Calculated properties

Task: estimate the DFT-r2SCAN result for α-ZnP$_2$.
Answer: Frohlich mass (hole) 0.59 m₀ and Fröhlich effective mass for electrons 1.6 m₀